SrSiN2 (P2_1/c) by r²SCAN → maximum polar LO phonon wavenumber 1087 cm^-1
IrLi6KO6 (R-3m) by r2SCAN and HSE06 → maximum polar LO phonon wavenumber 727 cm^-1
Gd4Hf3O12 (P-1) by r2SCAN and HSE06 → maximum polar LO phonon wavenumber 729 cm^-1
Sn3GeO5 (P21) by r²SCAN → maximum polar LO phonon wavenumber 760 cm^-1
Al2TeSe2 (I41md) by r2SCAN and r2SCAN+rVV10 → maximum polar LO phonon wavenumber 443 cm^-1
Sr3UO6 (tristrontium uranate) (P2_1/c) by r²SCAN → maximum polar LO phonon wavenumber 660 cm^-1
Cu2BaSe2 (Pnma) by r²SCAN → maximum polar LO phonon wavenumber 193 cm^-1
ordered Hg0.25Cd0.75Te (I-42m) by r2SCAN and r2SCAN+rVV10 → maximum polar LO phonon wavenumber 162 cm^-1
CoCa2Si2O7 (P-42_1m) by r2SCAN+U and HSE06 → maximum polar LO phonon wavenumber 1090 cm^-1
Ag2BaSiSe4 (I222) by r2SCAN and r2SCAN+rVV10 → maximum polar LO phonon wavenumber 429 cm^-1
Sr3SiO5 (tristrontium silicate) (P4/ncc) by r²SCAN → maximum polar LO phonon wavenumber 993 cm^-1
SnPdS3 (C2/m) by r2SCAN and r2SCAN+rVV10 → maximum polar LO phonon wavenumber 386 cm^-1
TaInMg2O6 (R3) by r²SCAN → maximum polar LO phonon wavenumber 781 cm^-1
Sr2SiSe2S2 (P2_1/m) by r2SCAN and r2SCAN+rVV10 → maximum polar LO phonon wavenumber 543 cm^-1
Hf3Ba2S8 (C2/m) by r2SCAN and r2SCAN+rVV10 → maximum polar LO phonon wavenumber 357 cm^-1
SrHfO3 (strontium hafnate) (Pnma) by r²SCAN → maximum polar LO phonon wavenumber 706 cm^-1
AuSr2Sb (Fm-3m) by r2SCAN and r2SCAN+rVV10 → maximum polar LO phonon wavenumber 145 cm^-1
BiAgSr3O6 (R-3c) by r²SCAN → maximum polar LO phonon wavenumber 573 cm^-1
MoLuO4Br (P-1) by r²SCAN → maximum polar LO phonon wavenumber 981 cm^-1
NaTm(SO4)2 (P21/m) by r²SCAN → maximum polar LO phonon wavenumber 1315 cm^-1
MnRb2Te2 (Ibam) by r2SCAN+rVV10 and HSE06 → maximum polar LO phonon wavenumber 201 cm^-1
Bi2SmO4Cl (P4/mmm) by r²SCAN → maximum polar LO phonon wavenumber 534 cm^-1
NaI3O8 (P-4) by r²SCAN → maximum polar LO phonon wavenumber 833 cm^-1
BiS2 (C2/m) by r2SCAN and r2SCAN+rVV10 → maximum polar LO phonon wavenumber 299 cm^-1